Computed values

We ran r2SCAN meta-GGA on In3S5Tl (C2/m, no. 12) and found that its electric field gradient (EFG) Vzz at thallium nuclei is 1.95 ×10²¹ V/m² and its asymmetry parameter η of the Tl EFG tensor is 0.48.